First-principles data

| compound | symmetry | method | result |
|---|---|---|---|
| VMnB₄ | #191 | DFT (r2SCAN) | closest B–B contact distance 1.72 Å; minimum Mn–B interatomic distance 2.29 Å; minimum V–B interatomic distance 2.29 Å |
| SrPd3Hf4O12 | Im-3 | DFT (r2SCAN) | minimum Pd–O interatomic distance 2.06 Å; minimum Hf–O interatomic distance 2.09 Å; minimum Sr–O interatomic distance 2.72 Å |
| Ti₈IrSn₂ | #71 | DFT (r2SCAN) | minimum Ti–Ir interatomic distance 2.48 Å; minimum Ti–Sn interatomic distance 2.83 Å; closest Ti–Ti contact distance 2.83 Å |
| ordered K₀.₅Na₁.₅RhO₃ | #12 | DFT (r2SCAN) | minimum Rh–O interatomic distance 2.00 Å; minimum Na–O interatomic distance 2.23 Å; minimum K–O interatomic distance 2.49 Å |
| Ce3PrPm2N6 | C2/m | DFT (r2SCAN) | minimum Ce–N interatomic distance 2.48 Å; minimum Pm–N interatomic distance 2.57 Å; minimum Pr–N interatomic distance 2.61 Å |
| Ca₂Sc₂Sb₂O | #139 | DFT (r2SCAN) | minimum Sc–O interatomic distance 2.20 Å; minimum Ca–O interatomic distance 2.78 Å; minimum Sc–Sb interatomic distance 3.08 Å |
| Na2TlPuBr6 | R3 | r2SCAN+U | minimum Pu–Br interatomic distance 2.90 Å; minimum Na–Br interatomic distance 2.92 Å; minimum Tl–Br interatomic distance 3.23 Å |
| Au₆GaGe | #2 | DFT (r2SCAN) | minimum Au–Ga interatomic distance 2.56 Å; minimum Au–Ge interatomic distance 2.57 Å |
| K₆GaP₅ | #59 | r2SCAN+rVV10 | closest P–P contact distance 2.22 Å; minimum Ga–P interatomic distance 2.25 Å; minimum K–P interatomic distance 3.14 Å; closest K–K contact distance 3.35 Å |
| MgInGa2 | Pmmn | DFT (r2SCAN) | minimum Mg–Ga interatomic distance 2.90 Å; minimum In–Ga interatomic distance 3.10 Å |
| YNbO₄ (yttrium niobate) | #12 | DFT (r2SCAN) | minimum Nb–O interatomic distance 1.81 Å; minimum Y–O interatomic distance 2.17 Å |
| Ti₂Nb₃Al₄ | #12 | DFT (r2SCAN) | minimum Ti–Nb interatomic distance 2.76 Å; closest Al–Al contact distance 2.80 Å; minimum Nb–Al interatomic distance 2.82 Å |
| CaFeF₅ | #14 | r2SCAN+U | minimum Fe–F interatomic distance 1.87 Å; minimum Ca–F interatomic distance 2.22 Å |
| Sc₅PTe₅ | #12 | r2SCAN+rVV10 | minimum Sc–P interatomic distance 2.61 Å; minimum Sc–Te interatomic distance 2.84 Å |
| Ba₂IrF₈ | #12 | DFT (r2SCAN) | minimum Ir–F interatomic distance 1.91 Å; minimum Ba–F interatomic distance 2.56 Å |
| H₂BOF₃ | #14 | r2SCAN+rVV10 | minimum H–O interatomic distance 0.98 Å; minimum B–F interatomic distance 1.37 Å |